Computed values

MgNbRu2 (space group Fm-3m) was studied in r²SCAN, where its elastic constant (C11) equals 328 GPa, its elastic constant (C12) equals 141 GPa and its elastic constant (C44) equals 86.6 GPa.

Within AM05, an iridium-on-tungsten substitution in WO3 (tungsten(VI) oxide) (space group P4/nmm) (substitution level 1/8) (remark: doubtful: the moment doesn't fit the electron count, so bands are partly filled on this k-mesh) is found to have a net spin moment of the cell of 1.444 μB and a largest spin moment on one atom of 0.387 μB.

Within r²SCAN, BaTiTeO6 (space group P312) is found to have a powder d of 2.56 pm/V, a largest d with pump and harmonic polarised alike of 3.71 pm/V and a Miller ratio of 0.130 pm/V.

Within r²SCAN, Fr2Pt2Br3Cl3 (space group R-3m) is found to have a density of 7.080 g/cm³, a mean distance to the nearest neighbour of 2.794 Å, a lattice constant a of 7.323 Å, a lattice constant c of 17.91 Å and a mean distance from the Pt site to its 6 nearest neighbours of 2.588 Å.

Within LDA, CdGa2SnAs4 (space group I-42m) (remark: without LO-TO splitting) is found to have a highest zone-center phonon frequency of 248 cm⁻¹.

Within r2SCAN+rVV10, Cs2Ba3Cu2Sb2S10 (space group C2/m) is found to have an elastic constant (C11) of 52.1 GPa, an elastic constant (C12) of 25.6 GPa, an elastic constant (C13) of 24.2 GPa, an elastic constant (C22) of 58.5 GPa, an elastic constant (C23) of 24.2 GPa and an elastic constant (C33) of 65.9 GPa.

Within r²SCAN, Ag4GaAl7 (space group P-3m1) (remark: metallic, and in good metals electrons carry most of the heat) is found to have a bulk over shear modulus of 3.10, a longitudinal sound speed of 4.86 km/s, a transverse sound speed of 2.31 km/s, a mean sound speed of 2.59 km/s, a Debye temperature of 304 K and a minimum lattice thermal conductivity of 0.81 W/(m K).

Y3Au2Ga (space group P4/mmm) was studied in r²SCAN, where its permittivity at 633 nm (ε1) equals -3.8 and its permittivity at 633 nm (ε2) equals 17.

Within r²SCAN, Na2LaReN4 (space group Pmn21) is found to have a mean Bader basin volume (Na) of 9.2 Å³, a mean Bader basin volume (La) of 22.8 Å³, a mean Bader basin volume (Re) of 13.4 Å³ and a mean Bader basin volume (N) of 20.2 Å³.

Na2TaNbO4 (space group Pm) was studied in Boltzmann equation in r2SCAN, where its share of the lattice thermal conductivity that is tunnelling between modes at 300 K by the Boltzmann equation in r2SCAN equals 1.00 %, its ratio of the lattice thermal conductivity in r2SCAN at 300 K in the best direction to that in the worst equals 3.7, its lattice thermal conductivity in r2SCAN at 300 K in the worst direction equals 6.04 W/(m K), its mean width of the phonons, as a share of their frequency, in r2SCAN at 300 K equals 1.4 % and its mean lattice thermal conductivity at 300 K by the Boltzmann equation in r2SCAN equals 14.45 W/(m K).

Mg3Pd2Pt (space group P-3m1) was studied in r²SCAN, where its formation energy equals -0.79 eV per atom.

Within HSE06, the (110) surface of Ba3O (space group Cmme) (9.0 Å film) is found to have a computed band gap of 0.00 eV.